Simulation summary

Q: What does r2SCAN+rVV10 give for LaTh4Se5 [C2/m]?
A: The enthalpy of formation is -1.8 eV atom⁻¹.

Task: estimate the r²SCAN result for K3PO3S [P21/m].
Answer: density of states effective mass for electrons 0.45 m0, effective density of states in the conduction band at 300 K 7.5e+18 cm⁻³, energy of the next conduction band above the lowest one 1.02 eV, m<sub>h</sub>* 14 m0, hole density-of-states effective mass 15 m0 and N<sub>v</sub> at 300 K 1.5e+21 cm⁻³

Task: estimate the r²SCAN result for Nb12In3Al [Pmmm].
Answer: plasma energy 3.17 eV, Fermi-surface rms average of v<sub>F</sub> 2.19 ×10⁵ m/s, ρλ 11.9 ×10⁻¹⁶ Ω m², minimum unscreened plasma frequency 3.09 eV, highest plasma frequency ω<sub>p</sub> in any direction 3.26 eV and ρλ product along the best axis 11.3 ×10⁻¹⁶ Ω m²

Q: What does r2SCAN with HSE06 band edges give for La on Zr's site in La2Zr2O7 [Fd-3m]?
A: The PL FWHM (300 K, electron capture, initial charge 0) is 0.69 eV.

Task: estimate the r²SCAN result for Ag<sub>3</sub>(AsF<sub>6</sub>)Cl<sub>2</sub> [C2/m, monoclinic].
Answer: conduction-band effective mass 0.51 m0

Task: estimate the r²SCAN result for the (10-10) face of Ba<sub>6</sub>Pd<sub>2</sub>Ag [P-31m, trigonal] (top layer a half-occupied layer of Ba<sub>2</sub>Ag, then Ba<sub>2</sub>Pd).
Answer: Δz of surface Ba (positive away from the slab center) -0.18 Å and Δz of surface Ag (positive away from the slab center) -0.16 Å

Q: What does r²SCAN give for BaPtF [R-3m, rhombohedral]?
A: The smallest platinum–platinum separation d<sub>min</sub> is 2.53 Å and the first-neighbor distance r(Ba–F) is 2.69 Å.

Q: What does GGA-PBEsol give for Ag3AuCu2Sn2 [Amm2]?
A: The bulk modulus B<sub>0</sub> is 109 GPa.

Q: What does HSE06+SOC give for holes in MgIn<sub>2</sub>SnAs<sub>4</sub> [I-42m, tetragonal]?
A: The maximum power factor per unit relaxation time (PF/τ) at 300 K is 7.3 ×10¹⁰ W/(m K² s), the maximum power factor per unit relaxation time (PF/τ) at 600 K is 27 ×10¹⁰ W/(m K² s) and the maximum power factor per unit relaxation time (PF/τ) at 900 K is 53 ×10¹⁰ W/(m K² s).

Q: What does LDA give for W<sub>2</sub>RuCo [P4/mmm, tetragonal]?
A: The calculated VBM–CBM gap is 0.0 eV.

Task: estimate the r²SCAN result for K<sub>3</sub>SrF<sub>5</sub> [P2<sub>1</sub>/m, monoclinic].
Answer: enthalpy of formation -3.3 eV atom⁻¹

Task: estimate the r²SCAN result for the (11-1) surface of Ba2SrWO6 [C2/m] (ending in O over SrWO2, from the bulk band edges).
Answer: surface EA 2.2 eV

Q: What does r²SCAN give for a neutral N vacancy in Ge3N4 [P31c] (site 6c at 0.0 0.68 0.04, N-rich)?
A: The formation energy before relaxation is 3.60 eV and the change in net magnetic moment is 1 μB.

Q: What does r²SCAN give for ZrCoPtZn [F-43m, cubic]?
A: The N(E<sub>F</sub>) is 0.31 per eV per atom.

Q: What does r2SCAN+rVV10 give for BaSr<sub>2</sub>Zn<sub>2</sub>Ga<sub>2</sub> [R-3m, rhombohedral]?
A: The visible light transmittance of a 10 nm film is 53 %, the hyperbolic window width is 0.00 eV and the mean imaginary part of the interband dielectric function from 800 to 2500 nm is 30.

Q: What does r²SCAN give for Mo4BeC2 [Cmcm]?
A: The crystal density is 8.44 g/cc, the energy above the lowest-energy combination of other phases is 72 meV/atom, the cohesive energy per atom is 6.04 eV atom⁻¹ and the DOS(E<sub>F</sub>) is 0.48 per eV per atom.